First-principles data

Compound  Symmetry  Theory  Resistivity temperature coefficient α at 300 K [% per K]  Electrical resistivity at 77 K [uOhm cm]  Resistivity of a 8 nm nanowire along the most favorable of the three axes at 300 K [uOhm cm]  Current-weighted average electron MFP ⟨ℓ⟩ at 300 K [nm]  Transport relaxation time τtr (Drude model, 300 K) [fs]  Electronic heat conductivity λe at 300 K by the Wiedemann–Franz–Lorenz law [W/(m K)]
Al5NbRu6  Immm  r2SCAN meta-GGA  0.38  2.3  25  7.4  15  38
NTaTi  P3m1  PBEsol+SOC  0.43  2.2  41  12  24  32